First-principles data

* B1 K1 Se3 (Cc, monoclinic): r2SCAN+rVV10 computed minimum direct band gap 1.82 eV
* Ga2S3 (P-3m1), no spin: r2SCAN+rVV10 computed minimum direct band gap 2.25 eV [expt.: Ga2S3 (Cc): band gap 3.2 eV]
* O6 Si1 V2 (Pnma, orthorhombic): r2SCAN+U computed minimum direct band gap 1.33 eV
* vacancy-ordered double perovskite Rb2PdBr6: HSE computed minimum direct band gap 1.32 eV, computed band gap including spin-orbit coupling 1.23 eV
* As2 Cs3 Sc1 (Ibam, orthorhombic): HSE computed minimum direct band gap 1.27 eV, computed band gap including spin-orbit coupling 1.27 eV
* LaAcMgO4 (Cmcm): r²SCAN computed minimum direct band gap 3.01 eV, computed band gap including spin-orbit coupling 2.83 eV
* F6 H3 O1 Sb1 (I2_13, cubic): HSE computed minimum direct band gap 7.64 eV, computed band gap including spin-orbit coupling 7.45 eV, computed minimum direct band gap with spin-orbit coupling 7.64 eV
* Ag2 Hf1 O8 P2 (P-3, trigonal): HSE computed minimum direct band gap 4.83 eV, computed band gap including spin-orbit coupling 4.68 eV, computed minimum direct band gap with spin-orbit coupling 4.78 eV